First-principles data

Nd₁₀Au₃As₈O₁₀(1 0 1) (#87), top layer Nd, then O, As, O, Nd and Au by r2SCAN -> work function Φ 3.5 eV
YSi₃(1 1 0) (#139), top layer YSi₂, then Si by r2SCAN -> work function Φ 3.9 eV
NaCeZr2N4 (R-3m), (0001) surface by PBEsol -> work function Φ 1.9 eV
Sc₄MgRh₅(1 0 0) (#123), top layer 5 Rh, then Sc₄Mg by r2SCAN -> work function Φ 4.0 eV
MgScHf, (100) film, ~8 Å thick by mBEEF -> work function Φ 3.3 eV
Ta₄Fe₄Si₇(1 1 0) (#139), top layer Si (out of 3 Si), then 4 Fe by r2SCAN -> work function Φ 4.7 eV
Nb₃W(1 1 2) (#123) by r2SCAN -> work function Φ 4.2 eV